Within r2SCAN+rVV10, Cs$_2$LaNdSe$_4$ (P2/m) is found to have a m$_e$* of 0.56 m_0. Within r2SCAN meta-GGA, Fr$_2$TlYbF$_6$ (Fm$\bar{3}$m) is found to have a m$_e$* of 48.00 m_0. Within r2SCAN meta-GGA, CsAsO$_3$ (Pmmn) is found to have a m$_e$* of 0.55 m_0. ZnSiSb$_2$ (I$\bar{4}$2d) was studied in r2SCAN+rVV10, where its m$_e$* equals 0.24 m_0. Within r2SCAN meta-GGA, Au2(Se2O5)(SeO3)2 (C2/c) is found to have a m$_e$* of 2.30 m_0. Li2ScTlS2Se2 (P1) was studied in r2SCAN meta-GGA, where its m$_e$* equals 0.68 m_0. Within r2SCAN+U, Pb$_2$PaMoO$_6$ (C2/m) is found to have a m$_e$* of 0.39 m_0. AgMnZrS$_4$ (Imma) was studied in r2SCAN meta-GGA, where its m$_e$* equals 1.00 m_0.